DFT results

Pb2SnO4 (Pbam), (110) slab, against: water; r2SCAN+rVV10; depth of the valence band maximum below the vacuum level in semilocal DFT: 4.82 eV; E_vac − E_CBM (semilocal DFT): 2.17 eV